Calculations on Sr4TeS3 (space group Pm-3m) with PBE+D3(BJ) (remark: doubtful: it includes the strain energy of another functional's geometry) yield an excess enthalpy over a mechanical mixture of Fm-3m SrS and Fm-3m SrTe of 75.15 meV atom⁻¹.